First-principles data

TM run on TaNb2Cr2Mo (Cmmm) finished: average DOS within approximately ±0.2 eV of the Fermi level = 0.796 states/eV per atom
DFT-r2SCAN run on orthorhombic Pt2Ti (Cmcm) finished: EFG tensor eigenvalue Vzz for Ti = 0.79 ×10²¹ V/m², asymmetry parameter η of the Ti EFG tensor = 0.73, absolute value of eQV_zz/h at the titanium nucleus = 4.74 MHz, max. NQR freq. (Ti) = 0.958 MHz
r2SCAN with HSE06 band edges run on largely disordered RuY on amorphous ZrO2 with 4.5 O/nm² between them (remark: a learned potential made the glass; doubtful) finished: p-type SBH = 4.402 eV
DFT-HSE06 run on monoclinic Mn3CoLi4O8 (C2/m) finished: computed E_gap = 1.72 eV
DFT-r2SCAN run on rhombohedral Al2Ti5C3 (R-3m) finished: a-axis resistivity at room temperature = 11 uOhm cm, ρc(300 K) = 79 uOhm cm
DFT-r2SCAN run on monoclinic CuBa8Si16 (Pm) finished: average net Bader charge per Ba atom = 1.33 e, average net Bader charge per Cu atom = -0.53 e, average net Bader charge per Si atom = -0.63 e
HSE06 + SOC run on orthorhombic bismuth selenoiodide (Pnma), electrons in the conduction band finished: (PF/τ)_max (300 K) = 12 ×10¹⁰ W/(m K² s), (PF/τ)_max (600 K) = 20 ×10¹⁰ W/(m K² s), (PF/τ)_max (900 K) = 25 ×10¹⁰ W/(m K² s)
PET-OMAD-S (machine-learned potential) run on SrAg2GeS2Se2 (P21212) finished: GH = 15.23 GPa, Hill Young's modulus EH = 40.80 GPa, highest Γ-point phonon frequency of the simulation cell = 367.9 cm⁻¹, configurational energy (C2 ordering taken as zero) = 2.981 meV atom⁻¹, Poisson's ratio (Voigt–Reuss–Hill average) = 0.339, polycrystalline longitudinal elastic wave velocity vl = 3.424 km s⁻¹
r2SCAN+rVV10 run on BiAuSc2O6 (C2/m) finished: mass density = 7.26 g/cm^3, formation energy ΔEcp relative to the most competing phases = 161 meV atom⁻¹, atomisation energy per atom = 5.39 eV atom⁻¹
DFT-r2SCAN run on monoclinic CuYCaSe3 (P21/m) finished: ΔEf = -1.73 eV atom⁻¹
DFT-r2SCAN run on hexagonal AuHf2C (P63/mmc) finished: 5d-projected electron count per Hf site in the occupied bands = 2.9, occupied Hf 5d band centre relative to EF = -2.96 eV, 5d-projected electron count per Au site in the occupied bands = 9.5, occupied Au 5d band centre relative to EF = -4.87 eV, 2p-projected electron count per C site in the occupied bands = 3.4, occupied C 2p band centre relative to EF = -3.47 eV
DFT-r2SCAN run on tetragonal BiPd6Mg (P4/mmm) finished: resistivity ρ at 300 K = 19.0 uOhm cm
DFT-r2SCAN run on cubic Fr2Ba2C3O9 (I213) finished: ΔEf = -2.21 eV atom⁻¹
DFT-HSE06 run on trigonal ordered Mg0.25Cd0.75S0.75Se0.25 (P3m1), 3 GPa finished: V/N = 24.5 Å^3/atom
DFT-r2SCAN run on pekovite (SrSi2B2O8) finished: computed E_gap = 6.27 eV
r2SCAN+U+rVV10 run on monoclinic VBrCl3 (P21/m) finished: distance between the nearest vanadium and chlorine atoms = 2.14 angstrom, distance between the nearest vanadium and bromine atoms = 2.28 angstrom
r2SCAN+U+rVV10 run on monoclinic Cr2PbRb3Cl9 (C2) finished: effective mass of electrons in the [101] direction = 0.50 m_e, electron effective mass at 19° from [10−1] = 3.4 m_e, electron effective mass me* along the b direction = 5.6 m_e
RPBE run on CaYNi4Si4 (Cmmm), (131) surface (remark: on (131), next to Ca, Ni, Si and Y) finished: final-state energy EFS for N2 dissociation (adjacent fragments, RPBE) = -0.26 eV
DFT-r2SCAN run on orthorhombic GaCaP (Pnma) finished: distance between the nearest gallium and phosphorus atoms = 2.41 angstrom, distance between the nearest calcium and phosphorus atoms = 2.89 angstrom
DFT-r2SCAN run on Pd2In (C2/m) finished: density of states at the Fermi level = 0.26 per eV per atom
DFT-r2SCAN run on Y2TiPt9 (P4/mmm) finished: average net Bader charge per Y atom = 1.80 e, average net Bader charge per Ti atom = 1.71 e, average net Bader charge per Pt atom = -0.59 e
DFT-r2SCAN run on rhombohedral Tl5Ti12C8 (R3m) finished: net spin moment = 0.00 μ_B/atom
DFT-r2SCAN run on hexagonal Zn3Cu2Y (P6/mmm) finished: unscreened Drude ħω_p = 5.69 eV, unscreened plasma energy (minimum over polarisation directions) = 5.31 eV, energy of the lowest plasmon mode = 12.60 eV, negative of the ratio of the real to the imaginary part of the permittivity at 633 nm = 1.3, solar absorptance αs (opaque) = 31 %, luminous transmittance T_lum for a 10 nm thin film = 48 %
HISS run on monoclinic Ni2Y2CSi2 (C2/m), 1.5 GPa finished: V/N = 15.1 Å^3/atom